[PET-OMAD-S (machine-learned potential)] ScPd2In2 (P-3m1): compression modulus = 103 GPa
[r2SCAN meta-GGA] filled skutterudite PrFe4P12: compression modulus = 165 GPa